Simulation summary

With r2SCAN with HSE06 band edges, we obtain for Ag vacancy in AgCuCdSiSe4 (I-4) a (-/0) defect level above the top of the valence band of 0.07 eV and a (-/0) defect level below the bottom of the conduction band of 1.30 eV.
With HSE06, we obtain for Sb on Sn's site in Sr4Hf3SnO12 (P-1) a (-/+) defect level above the top of the valence band of 4.31 eV and a (-/+) defect level below the bottom of the conduction band of 1.62 eV.